First-principles data

When NaCrSe₂ (R-3m) is calculated with derived from ABINIT (r2SCAN) and from the RPA on formation and cohesion (on r2SCAN's orbitals), the formation energy difference (RPA − DFT) is 0.06 eV/atom.